Calculated properties

Compound & Symmetry & Theory & Result \\
\hline
CaAgSb & Pnma & r2SCAN & unit cell volume (12 atoms) 299.8 Å³ \\
Pd$_{2}$NiTe$_{6}$ & P$\bar{3}$1m & PBEsol & unit cell volume 209.9 Å³; number of atoms in the cell 9 \\